Calculated properties

Ag2GeTe2S (space group Cmc21), interstitial H, in the growth that favours it most
functional: r2SCAN+rVV10 with HSE06 band edges
formation energy with the Fermi level at midgap: 1.35 eV

Cr<sub>4</sub>InAgSe<sub>8</sub> (space group F-43m, No. 216)
functional: r2SCAN meta-GGA
Ag-projected ⟨ω<sub>ph</sub>⟩: 91 cm⁻¹
In-projected ⟨ω<sub>ph</sub>⟩: 125 cm⁻¹
Cr-projected ⟨ω<sub>ph</sub>⟩: 221 cm⁻¹
Se-projected ⟨ω<sub>ph</sub>⟩: 158 cm⁻¹